Calculated properties

According to DFT-r2SCAN, the (10-10) surface of Nb4GaC3 [P63/mmc] (ending in Ga (out of Nb2GaC2) over 2 Nb (out of Nb4C2), 2 C (out of Nb2GaC2), Nb2Ga (out of Nb2GaC2), Nb2C2 (out of Nb4C2), Nb2C2 (out of Nb2GaC2) and Nb2GaC2) has an E_surf of 2.21 J/m^2.